Computed values

- LiCuTe in P4/nmm: HSE06 computed energy band gap 2.05 eV
- BaP2O6 in P-31m: PBEsol bulk modulus 145 GPa
- N₃TaZr₂ in Immm: MACE-MPA-0 (machine-learned potential) volume 11.7 A^3/atom
- CCrFe₂Sn in P4/mmm: HSE06 (remark: doubtful) volume 14.1 A^3/atom
- NpPo in R-3m: r²SCAN+rVV10 color coordinate L* 62, CIE 1976 a* coordinate 2, b* 8, chroma C* 9
- Br₂Cu₄O₁₂PbSe₄ in C2/c: HSE06 magnitude of the largest Cu magnetic moment within atomic spheres 0.76 μ_B
- ZnRh2Se4 in Fd-3m, Al on Zn's site, in the growth that favours it most: r²SCAN with HSE06 band edges formation energy with the Fermi level at midgap 0.43 eV
- K₂Na₂SSe in P4mm: B1WC photon energy at which the absorption coefficient reaches 10 μm⁻¹ 4.199 eV, R at 589 nm 10.48 %, index of refraction at 589 nm 1.957, k at 589 nm 0.000, index of refraction at 193 nm 1.913, k at 193 nm 1.234